LiTb2CuO2Se2 [P-4m2] | r2SCAN shifted to the HSE06 gap | refractive index at 589 nm (E ⊥ c) 2.60 | RI at 589 nm (along c) 2.47
Na4MgTeO6 [C2] | r2SCAN shifted to the HSE06 gap | refractive index at 589 nm nearly normal to the ab plane 1.71 | b-axis refractive index at 589 nm 1.72 | RI at 589 nm (vibration direction 3° from a) 1.72
Ba2UN3 [Cmme] | r2SCAN shifted to the HSE06 gap | refractive index at 589 nm for light polarized along a 2.84 | b-axis refractive index at 589 nm 2.62 | RI at 589 nm (along c) 2.76
Sr2In3PaSe6 [C2/m] | r2SCAN+rVV10 shifted to the HSE06 gap | refractive index at 589 nm for light polarized along a 3.00 | b-axis refractive index at 589 nm 3.01 | n(589 nm, E ⊥ ab) 3.38
ScSnTaO6 [P42nm] | r2SCAN shifted to the HSE06 gap | refractive index at 589 nm (E ⊥ c) 2.05 | RI at 589 nm (along c) 2.16
CaMnP2O7 [P21/c] | r2SCAN+U shifted to the HSE06 gap | refractive index at 589 nm nearly normal to the ab plane 1.65 | RI at 589 nm (vibration direction 5° from a) 1.67 | b-axis refractive index at 589 nm 1.68
KBiHgBr6 [P312] | r2SCAN+rVV10 shifted to the HSE06 gap | refractive index at 589 nm (E ⊥ c) 2.12 | RI at 589 nm (along c) 2.09
Na2ThGeSe4 [P2/m] | r2SCAN+rVV10 shifted to the HSE06 gap | refractive index at 589 nm nearly normal to the ab plane 2.74 | b-axis refractive index at 589 nm 3.16 | RI at 589 nm (vibration direction 4° from a) 3.21
Li2Pt(OH)6 (lithium hexahydroxyplatinate) [P-3] | r2SCAN+rVV10 shifted to the HSE06 gap | refractive index at 589 nm (E ⊥ c) 1.89 | RI at 589 nm (along c) 1.90
C12OBr10 [P-1] | r2SCAN+rVV10 shifted to the HSE06 gap | RI at 589 nm (vibration direction 37° from a) 1.88 | principal refractive index at 589 nm (37° from b) 1.98 | refractive index at 589 nm at 62° to the c axis 2.16
CsIn2TiCl6 [C2/m] | r2SCAN+U+rVV10 shifted to the HSE06 gap | refractive index at 589 nm at 18° to the c axis 1.93 | b-axis refractive index at 589 nm 1.95 | RI at 589 nm (vibration direction 41° from a) 1.98
Li3Y3SnS8 [R-3m] | r2SCAN shifted to the HSE06 gap | refractive index at 589 nm (E ⊥ c) 2.57 | RI at 589 nm (along c) 2.39
K3SiS3 [C2/m] | r2SCAN+rVV10 shifted to the HSE06 gap | refractive index at 589 nm at 48° to the c axis 1.95 | RI at 589 nm (vibration direction 21° from a) 2.00 | b-axis refractive index at 589 nm 2.01
K2NaMoO4 [I-4] | r2SCAN+U shifted to the HSE06 gap | refractive index at 589 nm (E ⊥ c) 1.88 | RI at 589 nm (along c) 1.80
NH4Ho(SO4)2·H2O [P2_1/c] | r2SCAN shifted to the HSE06 gap | b-axis refractive index at 589 nm 1.60 | RI at 589 nm (vibration direction 52° from a) 1.62 | refractive index at 589 nm at 23° to the c axis 1.62
Rb2BaNb2O7 [C2/m] | r2SCAN shifted to the HSE06 gap | 589 nm index of refraction with vibration direction approximately normal to (100) 2.07 | b-axis refractive index at 589 nm 2.09 | refractive index at 589 nm at 6° to the c axis 2.14
C14H13NO2 [P-1] | r2SCAN+rVV10 shifted to the HSE06 gap | refractive index at 589 nm at 40° to the c axis 1.59 | RI at 589 nm (vibration direction 18° from a) 1.95 | principal refractive index at 589 nm (41° from b) 2.16
Li4MnNbW2O12 [P1] | r2SCAN+U shifted to the HSE06 gap | refractive index at 589 nm at 14° to the c axis 2.24 | RI at 589 nm (vibration direction 17° from a) 2.35 | RI (λ = 589 nm, close to the ac-plane normal) 2.36
TlSrF3 [R3c] | r2SCAN shifted to the HSE06 gap | refractive index at 589 nm (E ⊥ c) 1.68 | RI at 589 nm (along c) 1.69
TlCuGaF6 [C2] | r2SCAN shifted to the HSE06 gap | RI at 589 nm (vibration direction 39° from a) 1.51 | refractive index at 589 nm at 41° to the c axis 1.54 | b-axis refractive index at 589 nm 1.54
NaPb2BiSe4 [P2/m] | r2SCAN+rVV10 shifted to the HSE06 gap | refractive index at 589 nm at 49° to the c axis 4.98 | b-axis refractive index at 589 nm 5.08 | RI at 589 nm (vibration direction 30° from a) 6.32
Rh2S2IBr [Cm] | r2SCAN+rVV10 shifted to the HSE06 gap | RI at 589 nm (vibration direction 17° from a) 3.57 | refractive index at 589 nm at 12° to the c axis 4.17 | b-axis refractive index at 589 nm 4.66
K2MoO2(P2O7) [C2/c] | r2SCAN shifted to the HSE06 gap | refractive index at 589 nm at 27° to the c axis 1.73 | b-axis refractive index at 589 nm 1.74 | RI at 589 nm (vibration direction 18° from a) 1.75
Ba2BeAs2 [Ibam] | r2SCAN+rVV10 shifted to the HSE06 gap | refractive index at 589 nm for light polarized along a 3.51 | b-axis refractive index at 589 nm 3.55 | RI at 589 nm (along c) 3.66